Compound; Space group; Case; Theory; Result
permanganate of potash(210); Pnma; top layer O, then O and KMnO2, from the bulk band edges; hybrid DFT (HSE06); E_vac − E_VBM 8.9 eV
CsCuTeS3; P213; -; r²SCAN+rVV10; "density ρ 3.67 g/cm³; energy above the convex hull of competing phases 16 meV/atom; atomization energy per atom 3.32 eV/atom"